{"formula": "4H-ZnS", "sg": "P63mc", "case": "Zn on S's site, site 2a at 0 0 0.19", "xc": "r2SCAN with HSE06 band edges", "remark": "further charges may be stable", "zero-phonon energy for hole capture at a centre of charge +1 [eV]": 1.74, "reorganization energy for hole capture by the q = +1 defect [eV]": 0.62, "average phonon energy for hole capture in charge state +1 [meV]": 21, "Huang–Rhys factor (lower bound) for hole capture in the +1 charge state": 29.5, "classical energy barrier for hole capture by multiphonon emission at charge +1 [eV]": 0.51, "PL peak position for radiative hole capture by the +1 charge state [eV]": 1.12}
{"formula": "Ti3Mo", "sg": "Cmmm", "xc": "MS-PBEl", "density of states within about 0.2 eV of the Fermi energy [states/eV per atom]": 1.413}
{"formula": "BaNbV2O8", "sg": "P-3m1", "xc": "r2SCAN+U", "plasma frequency [eV]": 1.44, "√⟨v_F²⟩ [×10⁵ m/s]": 2.94, "ρ0 × λ [×10⁻¹⁶ Ω m²]": 71.7, "minimum plasma frequency [eV]": 0.27, "highest plasma frequency ωp in any direction [eV]": 1.76, "product of resistivity and electron mean free path along the most favourable axis [×10⁻¹⁶ Ω m²]": 48.3}
{"formula": "Sr2CaF6", "sg": "Immm", "xc": "r2SCAN+rVV10", "G [GPa]": 38, "Young's modulus [GPa]": 98}
{"formula": "LiYMo3O8", "sg": "P3m1", "xc": "r2SCAN+U", "vib. free energy (50 K) [meV/atom]": 69, "vib. free energy (100 K) [meV/atom]": 68, "vib. free energy (200 K) [meV/atom]": 60, "vib. free energy (298 K) [meV/atom]": 45, "vib. free energy (600 K) [meV/atom]": -37, "vib. free energy (1000 K) [meV/atom]": -201}
{"formula": "Y5Ru2O12", "sg": "C2/m", "xc": "HSE06, on the structure from r2SCAN", "optical permittivity ε_opt": 5.27}
{"formula": "SrLa2AlN", "sg": "P4/mmm", "xc": "HSE06", "wavenumber of the lowest-lying optical phonon at the Brillouin zone centre (negative if imaginary) [cm⁻¹]": 30.41}
{"formula": "K3CeY2Se6", "sg": "C2/m", "xc": "r2SCAN+rVV10 shifted to the HSE06 gap", "index of refraction at 589 nm for light polarized perpendicular to the ab-plane": 2.06, "a-axis refractive index at 589 nm": 2.16, "index of refraction along b at a wavelength of 589 nm": 2.16}
{"formula": "Hg3TeS2", "sg": "C2", "xc": "PBEsol", "atomic volume [A^3/atom]": 26}
{"formula": "Ba2Sr2As2O", "sg": "I4/mmm", "xc": "r2SCAN+rVV10 shifted to the HSE06 gap", "ordinary refractive index at 589 nm": 2.96, "real part of the refractive index for E ∥ c at 589 nm": 2.95}
{"formula": "Sc5HfPt6", "sg": "Immm", "xc": "r²SCAN", "visible transmittance T_vis at a film thickness of 10 nm [%]": 56, "bandwidth of hyperbolic dispersion [eV]": 0.00, "average interband ε₂ between 800 and 2500 nm": 9.6}
{"formula": "BaMnSn2Se4", "sg": "Cmcm", "xc": "r²SCAN", "TMF [K]": 163, "asymptotic Curie temperature [K]": -190}
{"formula": "K2ThTeO6", "sg": "Fm-3m", "case": "300 K", "xc": "r²SCAN", "wavenumber below which modes carry 50% of the heat in a polycrystal with 100 nm grains [cm⁻¹]": 91, "wavenumber below which modes carry 90% of the heat in a polycrystal with 100 nm grains [cm⁻¹]": 175}
{"formula": "CuMg2GaTe4", "sg": "I-42m", "xc": "MACE-MPA-0 (machine-learned potential)", "wavenumber of the lowest-lying optical phonon at the Brillouin zone centre (negative if imaginary) [cm⁻¹]": 55.35}
{"formula": "MgHfN2", "sg": "I41/amd", "case": "+3.6% uniaxial strain along [100], other dimensions held", "xc": "PBEsol", "strain-induced change in total energy [meV/atom]": 16.82, "uniaxial stress (+ tensile, − compressive) [GPa]": 12.94}
{"formula": "Y10RuGa3", "sg": "P63/mmc", "xc": "r²SCAN", "E_form [eV/atom]": -0.4}